First-principles data

CaCuGaSr in Amm2; DFT-r2SCAN; shear modulus: 14.6 GPa; Young's modulus: 38.6 GPa; Poisson ratio: 0.32; density: 3.94 g/cm³; hydrostatic bulk modulus: 35.5 GPa; universal anisotropy index: 0.42
C₃H₃NOS₂ in P2₁/c; r2SCAN+rVV10 shifted to the HSE06 gap; refractive index at long wavelengths: 1.92; electronic permittivity: 3.67; refractive index at 589 nm: 2.00; birefringence at long wavelengths: 0.466; birefringence at 589 nm: 0.575; Abbe number: 13
La₃Ni₈Zn in R3m; DFT-r2SCAN; mean Bader charge (La): 1.19 e; mean Bader charge (Ni): -0.45 e; mean Bader charge (Zn): 0.06 e
CN₄Sr₄ in Pnma; r2SCAN + spin-orbit coupling (remark: The undoped crystal's own electrons and holes change the coefficient by 10 μV/K or more up to 10¹⁸ per cm³ at 900 K, and the second set's often at heavier doping and lower temperature too. Those values hang on the gap, and on giving electrons and holes the same relaxation time. r2SCAN usually makes a gap too narrow; The holes are so heavy that they may hop rather than move in bands, which the calculation assumes); undoped conductivity over relaxation time (a, 900 K): 0.00088 ×10¹⁸ per Ω m s; undoped conductivity over relaxation time (b, 900 K): 0.0013 ×10¹⁸ per Ω m s; undoped conductivity over relaxation time (c, 900 K): 0.00085 ×10¹⁸ per Ω m s